First-principles data

Calculations on triclinic Li4GeO4 in P-1 with MACE-MPA-0 (machine-learned potential) yield a unit cell volume of 185.8 Å³, a number of atoms in the cell of 18 and a volume per atom of 10.32 Å³.
Calculations on orthorhombic FrCs3I4 in Cmmm with HSE06 yield a cell volume of 969.2 Å³ and a number of atoms in the cell of 16.
Calculations on cubic GaP with PET-MAD-S 1.6+D3(BJ) (machine-learned potential) yield a cell volume of 159.3 Å³ and a number of atoms in the cell of 8.
Calculations on Bi in I41/amd with LDA yield a unit-cell volume (4 atoms) of 126.8 Å³ and a volume per atom of 31.70 Å³.